Compound	Symmetry	System	Theory	Remark	Result
B1 CaSe	-	Y substitutional on Ca, in the growth that favours it most	r2SCAN+rVV10 with HSE06 band edges	-	defect formation energy at the valence band maximum (q = +1) -2.50 eV; defect formation energy at the valence band maximum (q = 0) 0.42 eV
Sr2Au3Ga4Ge	P-4m2	-	DFT (r2SCAN)	-	N(E<sub>F</sub>) with SOC 0.41 per eV per atom
rhombohedral Na<sub>3</sub>CuCl<sub>6</sub> (sodium copper chloride)	R-3m, rhombohedral	-	r2SCAN+rVV10	-	total magnetic moment per atom 0.00 Bohr magnetons per atom
monoclinic Be<sub>2</sub>HgZnSe<sub>4</sub> (beryllium mercury zinc selenide)	Cm, monoclinic	+1.8% shear strain between [100] and [010]	DFT-PBEsol	doubtful	average electronic part of the relative permittivity 7.860; direction-averaged n(0) 2.804
tetragonal Ge<sub>4</sub>Mn<sub>2</sub>O<sub>12</sub>Zr	P4/nbm, tetragonal	-	r2SCAN+U	-	Zr quadrupolar coupling magnitude 29.4 MHz; highest Zr NQR frequency 8.81 MHz; electric field gradient (EFG) V<sub>zz</sub> at germanium nuclei -7.89 ×10²¹ V/m²; EFG asymmetry (Ge) 0.51; Ge quadrupolar coupling magnitude 37.4 MHz; highest Ge NQR frequency 6.10 MHz
hexagonal intermetallic Nb<sub>6</sub>CoAl<sub>2</sub>	P-62m, hexagonal	-	DFT (r2SCAN)	metallic, and in good metals electrons carry most of the heat	B/G 2.30; longitudinal sound velocity 6.17 km/s; shear wave velocity 3.24 km/s; mean acoustic wave velocity 3.62 km/s; characteristic Debye temperature Θ 420 K; minimum lattice thermal conductivity 1.1 W/m-K
La2PtAu3Sn4	P-4m2	-	DFT (r2SCAN)	-	electric field gradient (EFG) V<sub>zz</sub> at lanthanum nuclei 3.16 ×10²¹ V/m²; EFG asymmetry (La) 0.51; La quadrupolar coupling magnitude 15.7 MHz; highest La NQR frequency 3.28 MHz
NiIr3Pt3Au3	R-3m	(0001) surface	DFT (r2SCAN)	-	surface energy σ 1.00 J m-2